Task: estimate the r2SCAN+D3(BJ) result for C$_{10}$F$_8$ (#14).
Answer: mean distance between the F site and its first-shell neighbors 1.331 Å